## CoHfNiZn [F4̄3m]
DFT-r2SCAN results
CIE L*: 78
CIELAB a* (+ red, − green): -4
CIELAB b* (+ yellow, − blue): 11
chroma C*: 11

## GaIr₅Nb₄ [Pmmm]
DFT-r2SCAN results
CIE L*: 80
CIELAB a* (+ red, − green): -1
CIELAB b* (+ yellow, − blue): -2
chroma C*: 3

## ordered Nb₃Sn₀.₇₅Ge₀.₂₅ [Pmmm]
DFT-r2SCAN results
CIE L*: 79
CIELAB a* (+ red, − green): 0.00
CIELAB b* (+ yellow, − blue): 2
chroma C*: 2

## ordered Hf₀.₂₅Zr₀.₇₅Al₂ [R3m]
DFT-r2SCAN results
CIE L*: 80
CIELAB a* (+ red, − green): -1
CIELAB b* (+ yellow, − blue): 2
chroma C*: 2

## ordered Zr₀.₅Ti₀.₅Te₂ [C2/m]
r²SCAN+rVV10 results
CIE L*: 63
CIELAB a* (+ red, − green): 6
CIELAB b* (+ yellow, − blue): -3
chroma C*: 7

## LaPd₃S₄ [Pm3̄n]
DFT-r2SCAN results
CIE L*: 68
CIELAB a* (+ red, − green): 3
CIELAB b* (+ yellow, − blue): 1
chroma C*: 3

## CoNTi₃ [Cmcm]
DFT-r2SCAN results
CIE L*: 76
CIELAB a* (+ red, − green): 2
CIELAB b* (+ yellow, − blue): 0.00
chroma C*: 2

## NiSiY [P6̄m2]
DFT-r2SCAN results
CIE L*: 82
CIELAB a* (+ red, − green): -3
CIELAB b* (+ yellow, − blue): 26
chroma C*: 27

## MnFeCoSi [F-43m]
DFT-r2SCAN results
CIE L*: 80
CIELAB a* (+ red, − green): -3
CIELAB b* (+ yellow, − blue): 4
chroma C*: 5

## Ba₄CuIr₂Zn [P6̄m2]
r²SCAN+rVV10 results
CIE L*: 71
CIELAB a* (+ red, − green): -2
CIELAB b* (+ yellow, − blue): -5
chroma C*: 5

## In₇Mg₃ [C2/m]
DFT-r2SCAN results
CIE L*: 96
CIELAB a* (+ red, − green): 0.00
CIELAB b* (+ yellow, − blue): 0.00
chroma C*: 0.00

## Ba₂InPd₄Zn₃ [P4̄m2]
DFT-r2SCAN results
CIE L*: 82
CIELAB a* (+ red, − green): -2
CIELAB b* (+ yellow, − blue): 11
chroma C*: 11

## LaCr2Al20 [Fd-3m]
DFT-r2SCAN results
CIE L*: 87
CIELAB a* (+ red, − green): 0.00
CIELAB b* (+ yellow, − blue): 5
chroma C*: 5

## AgAu₃Ba₂Bi₄ [P4̄m2]
r²SCAN+rVV10 results
CIE L*: 75
CIELAB a* (+ red, − green): 0.00
CIELAB b* (+ yellow, − blue): 1
chroma C*: 1

## AlPt₄Si [P4/mmm]
DFT-r2SCAN results
CIE L*: 85
CIELAB a* (+ red, − green): -4
CIELAB b* (+ yellow, − blue): 6
chroma C*: 7

## Ca₂Zn [I4/mcm]
DFT-r2SCAN results
CIE L*: 93
CIELAB a* (+ red, − green): -2
CIELAB b* (+ yellow, − blue): 10
chroma C*: 10